Calculated properties

When Nb5Sr2O9 in P4/mmm is calculated with r2SCAN+rVV10, the bulk modulus is 203 GPa.
When V2O3F in Cmcm is calculated with r2SCAN+U shifted to the HSE06 gap, the calculated energy difference ΔE (absorption onset minus band gap) is 0.08 eV, the photon energy hν at the 10 per micron onset of direct absorption is 2.24 eV, the coefficient of direct absorption for 589 nm light is 1.8 per μm and the ideal PCE at 0.5 μm absorber thickness (direct transitions only) is 20.1 %.